Computed values

NiAs-type CuSn, at a pressure of 4 GPa by PBEsol -> lowest Γ-point phonon frequency excluding acoustic modes (imaginary reported as negative) 126.6 cm⁻¹, phonon resistivity ρph perpendicular to c at T = 300 K 4.510 μΩ cm, phonon-induced electrical resistivity in the c direction at 300 K 5.959 μΩ cm, electron-phonon coupling constant λ 0.292, average distance an electron travels between collisions at 300 K 19.02 nm
AlIn2PSb2 (I-4m2) by PBEsol -> lowest Γ-point phonon frequency excluding acoustic modes (imaginary reported as negative) 47.33 cm⁻¹, Tr(κL)/3 at 300 K 14.76 W/(m·K), lattice thermal conductivity perpendicular to the c axis at 300 K 16.84 W/(m·K), Tr(κL)/3 at 300 K with zero isotopic mass variance 14.87 W/(m·K)
CuAu-ordered AlAs2Ga (P-4m2) by PBEsol -> lowest Γ-point phonon frequency excluding acoustic modes (imaginary reported as negative) 81.07 cm⁻¹, Tr(κL)/3 at 300 K 34.64 W/(m·K), lattice thermal conductivity perpendicular to the c axis at 300 K 36.31 W/(m·K), lattice thermal conductivity κL along c at 300 K 31.30 W/(m·K), Tr(κL)/3 at 300 K with zero isotopic mass variance 35.08 W/(m·K) [experimental value: Al0.5Ga0.5As (alloy, F-43m): thermal conductivity = 11 W/(m K) (alloy)]
CdZnS2 (P-4m2) by PBEsol -> lowest Γ-point phonon frequency excluding acoustic modes (imaginary reported as negative) 61.84 cm⁻¹, Tr(κL)/3 at 300 K 13.94 W/(m·K), lattice thermal conductivity perpendicular to the c axis at 300 K 14.26 W/(m·K), Tr(κL)/3 at 300 K with zero isotopic mass variance 14.92 W/(m·K)